r2SCAN predicts that O12Ra4Ru3Zr (R-3m) has a total spin moment of 0.00 μB per formula unit. r2SCAN predicts that CoPd5 (Amm2) (remark: another spin order may be lower) has a total spin moment of 3.85 μB per formula unit. r2SCAN+rVV10 gives Heusler Co2GaTa a total spin moment of 2.0 μB per formula unit. r2SCAN+rVV10 predicts that Ba2MgO6 (C2/c) has a total spin moment of 0.00 μB per formula unit. r2SCAN gives Co4Ge4V5 (I-42m) a total spin moment of 1.01 μB per formula unit. r2SCAN gives AcSbO3 (R3c) a total spin moment of 0.00 μB per formula unit. rVV10 gives GeNi7 (Fm-3m) a total spin moment of 2.48 μB per formula unit. PBEsol gives Fe2Sn (P63/mmc) (remark: another spin order may be lower) a total spin moment of 4.20 μB per formula unit. PBE gives Fe3Sb (Pm-3m) a total spin moment of 7.53 μB per formula unit. optB88-vdW predicts that NbO8Ti2V (P1) (remark: another spin order may be lower) has a total spin moment of 1.97 μB per formula unit. r2SCAN gives Ir2O6PtSr (Cmmm) a total spin moment of 0.00 μB per formula unit. r2SCAN+rVV10 predicts that AlB4Y (Pbam) has a total spin moment of 0.00 μB per formula unit.